Q: What does DFT-r2SCAN give for hexagonal CoPt3 (P6_3/mmc, no. 194)?
A: The theoretical band gap is 0.00 eV.

Q: What does rev-vdW-DF2 give for orthorhombic Pb2SiGe3 (Imm2, no. 44) (on the lattice of Sn2SiGe3)?
A: The theoretical band gap is 0.00 eV.

Task: estimate the DFT-HSE06 result for orthorhombic Li3TaNb2Co3Al3 (Imm2, no. 44) (Imm2 order with 100% unlike pairs).
Answer: theoretical band gap 1.12 eV

Task: estimate the DFT-HSE06 result for triclinic V4OF11 (P1, no. 1).
Answer: theoretical band gap 2.43 eV

Q: What does DFT-HSE06 give for orthorhombic CsNiO2 (Cmcm, no. 63) (spins alternating (110) planes)?
A: The theoretical band gap is 0.00 eV.

Task: estimate the DFT-HSE06 result for tetragonal Na4Mg3H10 (I4/mmm, no. 139).
Answer: theoretical band gap 4.02 eV

Q: What does PBE0 give for HfSnSe4 (P-3m1) (-1% biaxial strain in the (0001) plane)?
A: The theoretical band gap is 1.73 eV.

Task: estimate the DFT-HSE06 result for monoclinic Rb2ReO4 (C2/m, no. 12).
Answer: theoretical band gap 2.19 eV

Q: What does DFT-HSE06 give for orthorhombic Ra2Ge (Pnma, no. 62)?
A: The theoretical band gap is 0.00 eV.

Q: What does DFT-HSE06 give for NaInS2 (R-3m)?
A: The theoretical band gap is 2.84 eV.
Experiment gives it a band gap of 2.3 eV.

Task: estimate the DFT-HSE06 result for trigonal Rb3Er(PO4)2 (P-3m1, no. 164) (remark: 4f levels left out).
Answer: theoretical band gap 6.55 eV

Task: estimate the DD-r²SCANH with spin-orbit coupling result for orthorhombic SiPSe (Pnna, no. 52).
Answer: theoretical band gap 2.91 eV